| Crystal | Space group | Theory | Result |
|---|---|---|---|
| Ba<sub>2</sub>As | Fm-3m, #225 | hybrid DFT (HSE06) | conventional cell volume 481.7 Å³; number of formula units Z 4 |
| Mg<sub>2</sub>ZrTi<sub>3</sub>O<sub>10</sub> | Cm, #8 | DFT (r2SCAN) | unit-cell volume 380.2 Å³; number of formula units Z 2; volume per atom 11.88 Å³ |
| GeBiSb<sub>3</sub>Se<sub>7</sub> | P3m1, #156 | DFT-LDA | unit cell volume (12 atoms) 299.0 Å³; volume per atom 24.91 Å³ |
| Li5Zr4N7 | R3m | DFT (r2SCAN) | volume of the conventional unit cell (hexagonal axes, Z = 3) 528.5 Å³ |
| Pd2In2Ga | P-3m1 | DFT (r2SCAN) | cell volume V (Z = 1) 92.85 Å³ |
| HfTa2W3C6 | P4mm | DFT (PBEsol) | volume of the conventional unit cell (12 atoms) 128.8 Å³ |
| In2SnS | I-42d | BEEF-vdW | volume of the unit cell (16 atoms) 533.6 Å³; volume per atom 33.35 Å³ |
| C16 Zr<sub>2</sub>Fe | - | hybrid DFT (HSE06) | volume of the unit cell 221.8 Å³; number of atoms in the cell 12 |